Calculated properties

At the r2SCAN meta-GGA level, U2BeC2 (I4/mmm) shows a magnetic moment per formula unit of 2.74 μB.

According to r2SCAN meta-GGA, B19 WIr (Pmma) has a magnetic moment per formula unit of 0.00 μB.

At the r2SCAN meta-GGA level, Fe4Ge2B (I4/mcm) shows a total magnetic moment of 9.48 μB per formula unit.

According to r2SCAN meta-GGA, BaHgPb (P3m1) has a magnetic moment per formula unit of 0.00 μB.